Calculated properties

CeInNi (P$\bar{6}$2m), element: Ni
functional: PBEsol, harmonic, at constant volume
harmonic heat capacity at 298 K by PBEsol: 72.6 J/(mol K)

BaBi$_{3}$Ca (Pnna)
functional: PBEsol, harmonic, at constant volume
harmonic heat capacity at 298 K by PBEsol: 123.0 J/(mol K)

Tb11CdAuGe8Si3O42 (P-3m1), element: Ge
functional: PBEsol, harmonic, at constant volume
harmonic heat capacity at 298 K by PBEsol: 1228 J/(mol K)

La2Co17 (R-3m)
functional: PBEsol, harmonic, at constant volume
harmonic heat capacity at 298 K by PBEsol: 441 J/(mol K)

Hg$_{3}$La (P6$_{3}$/mmc)
functional: PBEsol, harmonic, at constant volume
harmonic heat capacity at 298 K by PBEsol: 98.8 J/(mol K)